Formula  Space group  Functional  Result
triclinic Cu<sub>2</sub>Mo<sub>2</sub>O<sub>7</sub>  P-1, #2  DFT-PBEsol  cell volume V 266.6 Å³; number of atoms in the cell 22; volume per atom 12.12 Å³
AlPCl₈  F4̄3m, #216  r²SCAN+D4  unit cell volume (Z = 4) 1154 Å³
rhombohedral CdLa<sub>2</sub>MnO<sub>6</sub>  R-3, #148  MACE-MPA-0 (machine-learned potential)  unit-cell volume (hexagonal axes, Z = 3) 400.3 Å³
monoclinic Ag<sub>2</sub>Se<sub>3</sub>SiTeZn  Cm, #8  DFT (r2SCAN)  unit cell volume 407.7 Å³; number of atoms in the cell 16